{"compound": "MnSi4P4", "space_group": "P1, triclinic", "method": "DFT (r2SCAN)", "states at the Fermi level [per eV per atom]": 0.18}
{"compound": "SnHg2GeAs4", "space_group": "I-4, tetragonal", "method": "r²SCAN+rVV10", "energy of formation [eV/atom]": -0.01}
{"compound": "CdHgSeS", "space_group": "R3m, rhombohedral", "system": "selenium-site fluorine (FSe)", "method": "r²SCAN+rVV10 with HSE06 band edges", "transition level above valence band (+1/0) [eV]": 0.69, "transition level below conduction band (+1/0) [eV]": 0.01}
{"compound": "Cd2InVAs4", "space_group": "I-4", "method": "DFT-PBEsol", "lowest optical phonon at the zone centre (negative if imaginary) [cm⁻¹]": 36.07}
{"compound": "ZnMgSi2As4", "space_group": "I-4, tetragonal", "method": "hybrid DFT (HSE06)", "calculated least direct gap [eV]": 1.81}
{"compound": "Na2SH2Se", "space_group": "Pmc2_1, orthorhombic", "method": "DFT (r2SCAN)", "electron mass (along b) [m_e]": 0.37, "electron mass (along a) [m_e]": 0.45, "electron mass (along c) [m_e]": 0.48}
{"compound": "21R-SiC", "experimental value": "SiC (cubic, F-43m): smallest direct gap = 6.0 eV (300 K)", "method": "DFT-PBEsol", "calculated smallest direct gap [eV]": 2.845}
{"compound": "Ac2Pd2Au", "space_group": "Cmmm", "method": "DFT (r2SCAN)", "absorption of a small sphere in water (400 to 700 nm) [μm²/μm³]": 21, "absorption of a small sphere in water (700 to 1350 nm) [μm²/μm³]": 7.1}
{"compound": "Tl (0001)/quartz-structured GeO2 (0001)", "method": "r²SCAN+rVV10 with HSE06 band edges", "electron barrier [eV]": 0.187}
{"compound": "LiCsH4N2", "space_group": "Pm, monoclinic", "method": "DFT (r2SCAN)", "calculated band gap [eV]": 2.74}
{"compound": "La2AgHg", "space_group": "Fm-3m", "method": "optB86b-vdW", "volume [Å³/atom]": 28.0}
{"compound": "magnesium rhodium nitride MgRhN", "space_group": "P4_2/mmc, tetragonal", "method": "PET-MAD-S 1.6 (machine-learned potential)", "volume [Å³/atom]": 13.3}